First-principles data

[r2SCAN meta-GGA] tetragonal Ga2NiCoZr8 (P422): unit-cell volume = 233.1 Å³, number of atoms in the cell = 12, volume per atom = 19.42 Å³
[DFT (PBEsol)] cubic Ni3Mo (Pm-3n): unit-cell volume (8 atoms) = 93.14 Å³
[r2SCAN+rVV10] tetragonal TlAs (P4/nmm): unit-cell volume (4 atoms) = 100.2 Å³
[r2SCAN+U] orthorhombic TiCs2O3 (Cmcm): unit-cell volume (24 atoms) = 563.0 Å³, volume per atom = 23.46 Å³
[SevenNet-0 (machine-learned potential)] wurtzite BeS: unit-cell volume = 57.93 Å³, number of formula units Z = 2
[r2SCAN meta-GGA] Fe4CoPd3B4 (Amm2): unit-cell volume = 246.3 Å³, number of formula units Z = 2
[DFT (PBEsol)] rhombohedral Al2Ga2BSb5 (R3m): unit-cell volume (hexagonal axes) = 799.2 Å³, number of atoms in the cell = 30
[r2SCAN+D3(BJ)] tetragonal HgBr (I4/mmm): unit-cell volume = 243.2 Å³, number of atoms in the cell = 8